Computed values

1. orthorhombic Pd$_3$Te$_2$(010)/cubic CdTe(110): r2SCAN+rVV10 (remark: this method failed a lab check: work of separation) work of separation W$_{sep}$ 0.807 J/m²
2. spinel ZnAl$_2$S$_4$, Al-site vacancy: r2SCAN with HSE06 band edges (remark: further charges may be stable) (2-/3-) level relative to the valence band maximum 1.88 eV, (2-/3-) level's depth below the conduction band minimum 1.55 eV
3. MgAs$_2$Se$_4$ (R$\bar{3}$m): r2SCAN+rVV10 vibrational free energy at 50 K 25 meV per atom, vibrational free energy at 100 K 19 meV per atom, vibrational free energy at 200 K -4 meV per atom, vibrational free energy at 298 K -39 meV per atom, vibrational free energy at 600 K -189 meV per atom, vibrational free energy at 1000 K -447 meV per atom
4. CaY$_2$Se$_4$ (P2/m): r2SCAN+rVV10 distance between the nearest yttrium and selenium atoms 2.82 Å, distance between the nearest calcium and selenium atoms 2.91 Å